Calculated properties

1. Hf2TiN2O (space group I4/mmm): PET-OMat-S (machine-learned potential) volume of the conventional unit cell (12 atoms) 133.7 Å³
2. YMgSn (space group P-62m): r²SCAN volume of the conventional unit cell (9 atoms) 229.0 Å³
3. TiAgCu (space group I4mm): AM05 volume of the conventional unit cell 88.06 Å³, number of atoms in the cell 6
4. intermetallic Nb$_6$GaBi (space group Pm-3): MACE-MPA-0 (machine-learned potential) volume of the conventional unit cell 148.3 Å³, number of formula units Z 1
5. LiAlO2 (space group P63/mmc): r²SCAN volume of the conventional unit cell (8 atoms) 77.61 Å³
6. MnCo2Ge (space group Fm-3m): WC volume of the conventional unit cell 183.0 Å³, number of formula units Z 4
7. cesium potassium lithium selenide CsKLi$_2$Se$_2$ (space group P4mm): MACE-MPA-0 (machine-learned potential) volume of the conventional unit cell (6 atoms) 166.6 Å³
8. sodium thallium fluoride Na$_3$TlF$_6$ (space group P-3c1): r²SCAN volume of the conventional unit cell 864.0 Å³, number of formula units Z 6
9. CaGeSeO$_6$ (space group P312): PBEsol volume of the conventional unit cell 104.6 Å³, number of atoms in the cell 9
10. ScAl$_2$CNO (space group R-3m): HISS volume of the conventional unit cell (hexagonal axes, Z = 6) 394.5 Å³, volume per atom 10.96 Å³
11. ordered Cd$_{0.5}$Zn$_{0.5}$O (space group P3m1): MACE-MPA-0+D3(BJ) (machine-learned potential) volume of the conventional unit cell 56.98 Å³, number of atoms in the cell 4
12. In$_4$NAs$_2$Sb (space group P3m1): BEEF-vdW volume of the conventional unit cell 225.4 Å³, number of atoms in the cell 8